Calculated properties

Calculations on Rb2LaF6 (space group P-62m) with DFT (r2SCAN) yield a magnetisation of 0.072 T and a spin polarisation at Fermi level of -100 %. With TASK, we obtain for MnHgCl2 (space group C2/m) (+0.8% biaxial strain in the (010) plane) a net magnetic moment of 0.00 μB per atom. Calculations on La2NiAuN (space group P4/mmm) with DFT (r2SCAN) yield a volume of 20.4 Å³ per atom. Calculations on NbCo2Ir (space group P4/mmm) with DFT (r2SCAN) yield a colour CIELAB (L*) of 85, a colour CIELAB (a*) of -1, a colour CIELAB (b*) of 0.00 and a colour CIELAB (C*) of 1. Calculations on K3La2PmTe6 (space group C2/m) with r2SCAN+rVV10 yield an electron mass (along b) of 0.50 m_e, an electron mass (along a) of 0.51 m_e and an electron mass (normal to the ab plane) of 0.68 m_e. Calculations on electrons in In2SiTe (space group I-42d) with HSE06 + spin-orbit coupling yield a Seebeck coefficient at 300 K (doping 1e+18 per cm³) of -167 μV/K, a Seebeck coefficient at 300 K (doping 1e+19 per cm³) of -55 μV/K and a Seebeck coefficient at 300 K (doping 1e+20 per cm³) of -81 μV/K. With hybrid DFT (HSE06), we obtain for a hydrogen interstitial in Ga3O3(PO4) (space group R3m) a transition level above valence band (+1/-1) of 4.58 eV and a transition level below conduction band (+1/-1) of 0.85 eV. Calculations on Mg14NiMnO16 (space group Pmmm) with r2SCAN+U yield a rms displacement at 298 K (Mg, a) of 0.064 Å, a rms displacement at 298 K (Mg, b) of 0.064 Å, a rms displacement at 298 K (Mg, c) of 0.063 Å, a rms displacement at 298 K (Ni, a) of 0.058 Å, a rms displacement at 298 K (Ni, b) of 0.055 Å and a rms displacement at 298 K (Ni, c) of 0.061 Å. Calculations on TiIr4Al5 (space group P4/mmm) with MACE-MPA-0 (machine-learned potential) yield a formation energy of -0.84 eV per atom. Calculations on amorphous Al68La32 oxide with r2SCAN+rVV10 (remark: a learned potential made the glass) yield a density of 4.37 g/cm³. With DFT (r2SCAN), we obtain for Sr3NbSn2O9 (space group P-3m1) a density of 6.065 g/cm³, a mean distance to the nearest neighbour of 2.193 Å, a lattice constant a of 5.758 Å, a lattice constant c of 7.030 Å and a mean distance from the Sr site to its 12 nearest neighbours of 2.876 Å. With DFT (r2SCAN), we obtain for MnPd3O8 (space group R-3m) (at 300 K) a median free path (heat carriers) of 200 nm, a median speed (heat carriers) of 3.2 km/s and a median lifetime (heat carriers) of 61 ps. With DFT (r2SCAN), we obtain for MgVCo2 (space group P4/mmm) an interband ε2 (3 eV) of 24 and an interband ε2 (5 eV) of 8.1. Calculations on ScAuZn3 (space group Imm2) with DFT (r2SCAN) yield an absorption of a small sphere in water (400 to 700 nm) of 14 μm²/μm³ and an absorption of a small sphere in water (700 to 1350 nm) of 5.5 μm²/μm³. Calculations on TiO(TeO3) (space group Pnma) with r2SCAN+D4 yield a net magnetic moment of 0.00 μB per atom. Calculations on HfTiO4 (space group P-421m) with DFT (LDA) yield a calculated band gap of 2.37 eV. As measured, HfTiO4 (orthorhombic, Pbcn) has an optical gap of 3.42 eV (film, as deposited, indirect allowed transition, XPS Hf:Ti 0.48:0.52, optical absorption).